Formula & Symmetry & Theory & Result \\
\hline
orthorhombic Zn4RhSr & Pmma & DFT-r2SCAN & imaginary part of the interband dielectric function at 3 eV 8.9; imaginary part of the interband dielectric function at 5 eV 4.9 \\
orthorhombic Pt4La3Sb4 & Immm & DFT-r2SCAN & imaginary part of the interband dielectric function at 0.5 eV 39; imaginary part of the interband dielectric function at 0.75 eV 36; imaginary part of the interband dielectric function at 1 eV 25; imaginary part of the interband dielectric function at 1.25 eV 17; imaginary part of the interband dielectric function at 1.5 eV 21; imaginary part of the interband dielectric function at 2 eV 15 \\
cubic CuNi4Ti & F-43m & DFT-r2SCAN & imaginary part of the interband dielectric function at 3 eV 16; imaginary part of the interband dielectric function at 5 eV 7.3 \\
tetragonal Pt2RhRu & I-4m2 & DFT-r2SCAN & imaginary part of the interband dielectric function at 0.5 eV 155; imaginary part of the interband dielectric function at 0.75 eV 209; imaginary part of the interband dielectric function at 1 eV 101; imaginary part of the interband dielectric function at 1.25 eV 61; imaginary part of the interband dielectric function at 1.5 eV 48; imaginary part of the interband dielectric function at 2 eV 32 \\
Rh5InAl4 & P4/mmm & DFT-r2SCAN & imaginary part of the interband dielectric function at 3 eV 11; imaginary part of the interband dielectric function at 5 eV 5.4 \\
rhombohedral Zr5C3N2 & R-3m & DFT-r2SCAN & imaginary part of the interband dielectric function at 0.5 eV 2.9; imaginary part of the interband dielectric function at 0.75 eV 18; imaginary part of the interband dielectric function at 1 eV 10; imaginary part of the interband dielectric function at 1.25 eV 5.1; imaginary part of the interband dielectric function at 1.5 eV 5.1; imaginary part of the interband dielectric function at 2 eV 4.0 \\
monoclinic AuHfSc & C2/m & DFT-r2SCAN & imaginary part of the interband dielectric function at 3 eV 12; imaginary part of the interband dielectric function at 5 eV 6.6 \\
rhombohedral Ir5Rh2La2 & R-3m & DFT-r2SCAN & imaginary part of the interband dielectric function at 0.5 eV 119; imaginary part of the interband dielectric function at 0.75 eV 62; imaginary part of the interband dielectric function at 1 eV 48; imaginary part of the interband dielectric function at 1.25 eV 42; imaginary part of the interband dielectric function at 1.5 eV 45; imaginary part of the interband dielectric function at 2 eV 32 \\
trigonal Sn2Pd2Li & P-3m1 & DFT-r2SCAN & imaginary part of the interband dielectric function at 0.5 eV 10; imaginary part of the interband dielectric function at 0.75 eV 10; imaginary part of the interband dielectric function at 1 eV 7.9; imaginary part of the interband dielectric function at 1.25 eV 8.7; imaginary part of the interband dielectric function at 1.5 eV 15; imaginary part of the interband dielectric function at 2 eV 19 \\
rhombohedral MoHf3C4 & R-3m & DFT-r2SCAN & imaginary part of the interband dielectric function at 3 eV 12; imaginary part of the interband dielectric function at 5 eV 11 \\
orthorhombic Pd2LaCaGe4 & Amm2 & DFT-r2SCAN & imaginary part of the interband dielectric function at 0.5 eV 54; imaginary part of the interband dielectric function at 0.75 eV 37; imaginary part of the interband dielectric function at 1 eV 23; imaginary part of the interband dielectric function at 1.25 eV 16; imaginary part of the interband dielectric function at 1.5 eV 13; imaginary part of the interband dielectric function at 2 eV 13 \\
anyuiite (Pb2Au) & - & DFT-r2SCAN & imaginary part of the interband dielectric function at 3 eV 15; imaginary part of the interband dielectric function at 5 eV 4.7 \\
cubic CuTlFr2Br6 & Fm-3m & r²SCAN+rVV10 & imaginary part of the interband dielectric function at 3 eV 0.85; imaginary part of the interband dielectric function at 5 eV 2.0 \\
tetragonal Ir4LaGe6 & I-42m & DFT-r2SCAN & imaginary part of the interband dielectric function at 3 eV 20; imaginary part of the interband dielectric function at 5 eV 12 \\
orthorhombic In3ZnNb12 & Pmmm & DFT-r2SCAN & imaginary part of the interband dielectric function at 3 eV 20; imaginary part of the interband dielectric function at 5 eV 9.0 \\
tetragonal AuCoFe2N & P4/mmm & DFT-r2SCAN & imaginary part of the interband dielectric function at 3 eV 14; imaginary part of the interband dielectric function at 5 eV 12 \\